First-principles data

1. orthorhombic AgVO3·H2O in Pnma, Vac_Ag: r²SCAN+rVV10 with HSE06 band edges (remark: further charges may be stable) zero-phonon line for electron capture in charge state 0 2.34 eV, Franck–Condon relaxation energy on electron trapping by the 0 charge state 0.57 eV, avg. phonon energy (e⁻ capture at q = 0) 107 meV, classical CC-diagram barrier to nonradiative electron trapping by a defect of charge 0 1.36 eV, E_em (radiative e⁻ capture, initial charge 0) 1.77 eV, 300 K emission peak width (FWHM) for capture of a CBM electron by the 0 charge state 0.59 eV
2. alpha-BLi3O3: r2SCAN electron effective mass along a 0.53 m_e, conduction-band effective mass along b 0.86 m_e, effective electron mass along c* 0.90 m_e
3. hexagonal Br3CdCs in P6_3/mmc, Cs_Cd, in the growth that favours it most: r²SCAN+rVV10 with HSE06 band edges (remark: further charges may be stable) formation energy at the VBM for charge state 0 2.26 eV, formation energy at the VBM for charge state -1 3.59 eV
4. tetragonal Cd2Se4SrZn in I-4: HSE06 theoretical bandgap 2.12 eV
5. AgNbWO6 in P-421m: PBEsol cell volume per atom 12.7 Å³ per atom
6. hexagonal InRhY in P-62m, (10-10) face, 19.2 Å film: vdW-DF3-opt1 (remark: doubtful: it includes the strain energy of another functional's geometry) surface energy per unit area 1.43 J m-2
7. orthorhombic AuSc2Zn3 in Fmmm: r2SCAN modulus of rigidity (G) 51.9 GPa, Young's modulus (Y) 132 GPa, ν 0.27, mass per unit volume 7.67 g/cm3, hydrostatic bulk modulus 92.9 GPa, universal elastic anisotropy (A_U) 0.40
8. monoclinic GeLi2Se4Sn in Cm: r²SCAN+rVV10 electron effective mass 0.47 m_e